Calculated properties

1. CdNpO4 [#65]: r²SCAN+U energy above the hull (EAH) 0.0 meV per atom, theoretical density 8.15 g/cm3
2. KPa(AsO4)2 [P-3m1], O vacancy, site 2d at 1/3 2/3 0.01: r²SCAN with HSE06 band edges (remark: further charges may be stable; The perfect crystal gains by a distortion that a defect or a carrier set off in another calculation, so it is probably unstable at 0 K, and these numbers are for the undistorted form; Its formation energy is below zero at every Fermi level, so either the crystal takes up this defect in bulk, or a competing phase that would limit it isn't listed) ZPL energy for electron capture by the +1 charge state 3.41 eV, reorganisation energy λ for electron capture by a centre of charge +1 1.29 eV, mean phonon energy Eph for capture of an electron by the +1 charge state 79 meV, Huang–Rhys factor S (lower bound, electron capture, q = +1) 16.3, configuration-coordinate crossing-point barrier for electron capture by the +1 charge state 0.88 eV, PL peak position for radiative electron capture by the +1 charge state 2.12 eV
3. trigonal Si3N4(10-10) on top of rhombohedral LaAlO3(10-14): r²SCAN+rVV10 with HSE06 band edges hole barrier from Si3N4 into LaAlO3 2.45 eV, electron barrier from LaAlO3 into Si3N4 3.34 eV
4. yttrium(III) telluride (Y2Te3) [#12]: r²SCAN+rVV10 calculated E_gap 0.00 eV
5. Pd2CuZn5 [#139]: r2SCAN ωp 7.97 eV, RMS Fermi velocity 10.8 ×10⁵ m/s, ρλ 8.61 ×10⁻¹⁶ Ω m², minimum plasma energy ħω_p 7.90 eV, maximum plasma frequency 8.00 eV, product of resistivity and electron mean free path along the most favourable axis 8.34 ×10⁻¹⁶ Ω m²
6. magnesium germanium arsenide (MgGeAs2) [#33]: DD-r²SCANH calculated E_gap 1.76 eV
7. Ca3AlO [#221]: r²SCAN-L mean density of states in a window of roughly ±0.4 eV centred on EF 0.542 states/eV per atom
8. silver chromite (AgCrO2) [#13], for T = 300 K: r²SCAN+U κ_lat 42 W/mK, monoisotopic lattice thermal conductivity 43 W/mK, κph with boundary scattering for 100 nm grains 24 W/mK, phonon thermal diffusivity Dph 16 mm²/s, constant-volume volumetric heat capacity ρc_v 2.66 MJ/(m³ K), heat-capacity-weighted anharmonic phonon linewidth as a percentage of frequency 0.56
9. TiFe2P2 [#164]: r2SCAN (remark: metallic, and in good metals electrons carry most of the heat) B/G ratio 1.80, compressional wave velocity 6.23 km s⁻¹, speed of sound (transverse waves) 3.52 km s⁻¹, mean sound velocity vm 3.92 km s⁻¹, Debye temperature 488 K, minimum lattice contribution to the thermal conductivity 1.3 W/mK
10. monolayer HfSeS stacked on monolayer HfS2: r²SCAN+rVV10 interface binding energy 13.67 meV Å⁻², d_interlayer 3.323 Å, interfacial dipole step ΔV -0.006 eV
11. magnesium bromide (MgBr2) [#164], (0001) surface, outermost layer Br, subsurface Mg: r²SCAN+rVV10 surface energy γ 0.10 J m-2
12. La4Ni3Cu [#25]: r2SCAN calculated E_gap 0.00 eV
13. R-3 CaPtF6(01-12) on P-3m1 BaMg2As2(0001): r²SCAN+rVV10 with HSE06 band edges hole barrier from CaPtF6 into BaMg2As2 -3.56 eV, electron barrier from BaMg2As2 into CaPtF6 -0.491 eV
14. Y2Cu2Zn [Immm]: PET-MAD-S 1.6 (machine-learned potential) bulk modulus B0 74 GPa
15. LiTlHgS2 [#12]: r²SCAN+rVV10 hole effective mass along b 0.58 m0, hole effective mass at 9° from the normal to the ab plane 1.1 m0, effective hole mass along a direction 9° from the a axis 1.2 m0
16. FeNi3 [Pnma]: r2SCAN ρλ figure of merit along the worst transport axis 13.5 ×10⁻¹⁶ Ω m², transport spin polarization Pt 77 %